{"formula": "Pt5Ru3", "sg": "Cmmm, no. 65", "xc": "PET-OMat-S (machine-learned potential)", "cell volume V (16 atoms) [Å³]": 238.0}
{"formula": "Cd3NaO4Rb", "sg": "Cm, no. 8", "xc": "r2SCAN meta-GGA", "cell volume V (Z = 2) [Å³]": 306.5}